{"formula": "Sr4ZrN4", "sg": "P-1", "xc": "r2SCAN", "compression modulus [GPa]": 73}
{"formula": "Ga1 In3 Sb4", "sg": "No. 215", "xc": "r2SCAN+rVV10", "compression modulus [GPa]": 48}
{"formula": "Ca2 Ga3 In1 Rh4", "sg": "No. 115", "xc": "r2SCAN", "compression modulus [GPa]": 109}
{"formula": "strontium perrhenate (SrRe2O8)", "sg": "No. 164", "xc": "r2SCAN+rVV10", "compression modulus [GPa]": 28}
{"formula": "Hf1 Mn2 O6 W1", "sg": "No. 1", "xc": "r2SCAN+U", "compression modulus [GPa]": 160}
{"formula": "Ni4 Sn2 Y1 Zn1", "sg": "No. 166", "xc": "r2SCAN", "compression modulus [GPa]": 117}
{"formula": "As2 Co3 Ge1", "sg": "No. 62", "xc": "r2SCAN", "compression modulus [GPa]": 173}
{"formula": "Cd2 Te3 Zn1", "sg": "No. 5", "xc": "PET-MAD-S 1.6 (machine-learned potential)", "compression modulus [GPa]": 41}
{"formula": "Mg2AlB6", "sg": "Pbam", "xc": "r2SCAN", "compression modulus [GPa]": 168}
{"formula": "Au3 Pd1 Sn6", "sg": "No. 156", "xc": "r2SCAN", "compression modulus [GPa]": 83}
{"formula": "Ag2 Br2 Hg1 I2", "sg": "No. 1", "xc": "GFN1-xTB (tight binding)", "compression modulus [GPa]": 12}
{"formula": "Cr1 S6 Ta3", "sg": "No. 182", "xc": "r2SCAN", "compression modulus [GPa]": 92}